Crystal, Space group, Theory, Remark, Result
InAl2BP4, "P3m1, #156", LDA, -, conventional cell volume 151.6 Å³; number of formula units Z 1; volume per atom 18.96 Å³
In4P3Sb, "Pmm2, #25", r2SCAN, -, conventional cell volume (8 atoms) 223.0 Å³
BaCdSi4S10, I-4, r2SCAN+rVV10, -, conventional cell volume (32 atoms) 921.0 Å³
In6PN2Sb3, "Cm, #8", vdW-DF-cx, -, conventional cell volume 646.5 Å³; number of formula units Z 2
CsSrRhH6, "F-43m, #216", r2SCAN, -, conventional cell volume (36 atoms) 547.6 Å³
Na2BaSnCl6, "R3, #146", LDA, -, "conventional cell volume (hexagonal axes, 30 atoms) 797.5 Å³"
SiH2Se, "Pnna, #52", r2SCAN+D4, -, conventional cell volume (16 atoms) 277.0 Å³; volume per atom 17.31 Å³
Hg2Mn2SeTe3, "P3m1, #156", r2SCAN, doubtful: it relaxed to a cell whose proportions differ from the given one's by over 8%, conventional cell volume 225.2 Å³; number of formula units Z 1
antimony telluride (Sb2Te3), "R-3m, #166", MACE-MPA-0+D3(BJ) (machine-learned potential), -, "conventional cell volume (hexagonal axes, 15 atoms) 472.9 Å³"
CoCu2Al8, C2/m, PBEsol, -, conventional cell volume 325.0 Å³; number of formula units Z 2
LaCuAl3, "I4mm, #107", PBEsol, -, conventional cell volume (Z = 2) 191.9 Å³
Cs5AgBr4, "I4/mmm, #139", PBEsol+D3(BJ), -, conventional cell volume (Z = 2) 887.8 Å³
SnGe, "C2/m, #12", r2SCAN, -, conventional cell volume 459.8 Å³; number of formula units Z 8
Sr(OH)F, Cm, r2SCAN+rVV10, -, conventional cell volume (24 atoms) 294.2 Å³
Zr4BN, "Imma, #74", r2SCAN, -, conventional cell volume 423.1 Å³; number of atoms in the cell 24
Nb4Co3Ni, "Amm2, #38", PBEsol, -, conventional cell volume 220.8 Å³; number of atoms in the cell 16